First-principles data

r2SCAN with HSE06 band edges run on Ba2ZrTiO6 (Fm-3m), Zr on Ti's site, in the growth that favours it most finished: formation energy (charge 0, Fermi level at VBM) = 0.19 eV
r2SCAN run on Zn2SnS4 (I-42m) finished: V_zz(S) = 11.6 ×10²¹ V/m², sulfur electric field gradient (EFG) asymmetry parameter = 0.82, magnitude of the S quadrupole coupling constant = 19.4 MHz, highest zero-field quadrupole resonance frequency of the S nuclei = 10.7 MHz
r2SCAN+rVV10 run on Mn2 Rb2 S6 U1 (No. 12) finished: site-projected magnetic moment of Mn = 4.02 μB, site-projected magnetic moment of U = 1.42 μB
r2SCAN run on Cu2 Rh1 Sr1 (No. 59) finished: average volume of strontium atoms by Bader partitioning = 20.2 Å³, average volume of rhodium atoms by Bader partitioning = 25.4 Å³, average volume of copper atoms by Bader partitioning = 16.9 Å³
r2SCAN run on B1 Ga2 Ru2 Sr1 (No. 123) finished: V_zz(B) = 1.88 ×10²¹ V/m², boron electric field gradient (EFG) asymmetry parameter = 0.00, magnitude of the B quadrupole coupling constant = 1.85 MHz, highest zero-field quadrupole resonance frequency of the B nuclei = 0.923 MHz
r2SCAN run on Hf2Te3 (R-3), (10-10) surface, 7.9 Å film finished: density of states N(E) averaged over approximately E_F ± 0.2 eV = 0.402 states/eV per atom
HSE06 run on C1 O1 Ti4 (No. 10), cell parameters taken from Zr4CO finished: minimum optical phonon frequency ω_min at the Γ point (imaginary modes negative) = 69.98 cm⁻¹
r2SCAN run on Ba2 Cu1 Ga1 Zn6 (No. 166) finished: minimum copper–zinc bond distance d_min = 2.38 angstrom, minimum zinc–gallium bond distance d_min = 2.64 angstrom, minimum barium–zinc bond distance d_min = 3.40 angstrom
r2SCAN+U run on Cl2 Co3 O10 Se4 (No. 12) (remark: without LO-TO splitting) finished: top zone-centre optical mode = 867 cm⁻¹
HSE06 run on Heusler MnPd2In, (001) in-plane biaxial strain of -1.5% finished: net magnetic moment μ = 1.16 μB/atom
r2SCAN+rVV10 with HSE06 band edges run on ScPt3(100)/cubic CdS(100), fit 2 (remark: this method failed a lab check: a barrier's change between two metals on one substrate) finished: electron barrier height = 0.542 eV, hole barrier height = 1.57 eV
r2SCAN run on Fe8 In1 Zr3 (No. 160) finished: net magnetic moment μ = 1.29 μB/atom
r2SCAN with HSE06 band edges run on In2 O16 Rb2 Te6 (No. 2), interstitial H finished: unpaired-spin count for q = +1 = 0.00, unpaired-spin count for q = 0 = 1, unpaired-spin count for q = -1 = 0.00
r2SCAN+rVV10 run on Cl8 In3 Mg1 Na3 (No. 166) finished: minimum magnesium–chlorine bond distance d_min = 2.53 angstrom, minimum sodium–chlorine bond distance d_min = 2.76 angstrom, minimum indium–chlorine bond distance d_min = 3.15 angstrom
r2SCAN+U run on Mg1 O6 Pu1 Ra2 (No. 225) finished: energy above hull (E_hull) = 0.0 meV/atom, density = 8.94 g/cm^3
r2SCAN with spin–orbit coupling run on Ag1 Bi1 S4 Zr1 (No. 74), electrons (remark: The undoped crystal's own electrons and holes change the coefficient by 10 μV/K or more up to 10¹⁸ per cm³ at 900 K, and the second set's often at heavier doping and lower temperature too. Those values hang on the gap, and on giving electrons and holes the same relaxation time. r2SCAN usually makes a gap too narrow. HSE06 gives these bands a gap of 1.32 eV) finished: thermopower S with 1e+18 carriers/cm³ at 900 K = -448 μV K⁻¹, thermopower S with 1e+19 carriers/cm³ at 900 K = -417 μV K⁻¹, thermopower S with 1e+20 carriers/cm³ at 900 K = -231 μV K⁻¹, thermopower S with 1e+21 carriers/cm³ at 900 K = -72 μV K⁻¹